Computed values

TiHf₂Se₃S₃ [P1, No. 1] | r2SCAN+D3(BJ) | lowest zone-center optical phonon frequency (negative if imaginary) 57.96 cm^-1
Mn₃VGe₂C₂ [P3m1, No. 156] | r²SCAN | lowest zone-center optical phonon frequency (negative if imaginary) 105.4 cm^-1
RhMnTiGe [F4̄3m, No. 216], +0.8% biaxial strain in the (001) plane | HSE06 | lowest zone-center optical phonon frequency (negative if imaginary) 214.6 cm^-1
Ga4TeS3 [P3m1] | r2SCAN+D3(BJ) | lowest zone-center optical phonon frequency (negative if imaginary) 20.59 cm^-1
LuNbGe4 [Amm2] | PBEsol (remark: doubtful: it relaxed to a cell whose proportions differ from the given one's by over 8%) | lowest zone-center optical phonon frequency (negative if imaginary) 87.95 cm^-1
C₅H₉NO₃S [P1, No. 1], at 4.5 GPa | HSE06+D3(BJ) | lowest zone-center optical phonon frequency (negative if imaginary) 97.08 cm^-1
Au₂TiHf [P4mm, No. 99], at 2.5 GPa | r²SCAN | lowest zone-center optical phonon frequency (negative if imaginary) 100.0 cm^-1
InCuPd₄ [P3m1, No. 156] | PBEsol | lowest zone-center optical phonon frequency (negative if imaginary) 46.31 cm^-1
In3AlAs4 [R3m], +2.4% uniaxial strain along [11-20] | LDA | lowest zone-center optical phonon frequency (negative if imaginary) 36.12 cm^-1
HgRa₂SeO₆ [Fm3̄m, No. 225] | HSE06 | lowest zone-center optical phonon frequency (negative if imaginary) 62.86 cm^-1
FeTa₅ [P4/mmm, No. 123] | PBEsol | lowest zone-center optical phonon frequency (negative if imaginary) 62.69 cm^-1
Al₂Ga₂P₂BiSb [Pmm2, No. 25] | PET-OMAD-S (machine-learned potential) | lowest zone-center optical phonon frequency (negative if imaginary) 47.78 cm^-1
RhMgTlI₆ [P312, No. 149] | PBEsol | lowest zone-center optical phonon frequency (negative if imaginary) 18.44 cm^-1
dititanium nitride [P3̄m1, No. 164], on the lattice of Hf2N | HSE06 | lowest zone-center optical phonon frequency (negative if imaginary) 190.2 cm^-1
AlZn3 [Pm-3m], on the lattice of AlPd3 | r²SCAN | lowest zone-center optical phonon frequency (negative if imaginary) 119.3 cm^-1
TlRhFeZr [F4̄3m, No. 216] | MACE-MPA-0 (machine-learned potential) | lowest zone-center optical phonon frequency (negative if imaginary) 144.9 cm^-1